Computed values

Ir2MnHf (space group P4/mmm) was studied in DFT-r2SCAN, where its logarithmic volume derivative of the magnetic moment equals 0.52 and its K equals 220 GPa.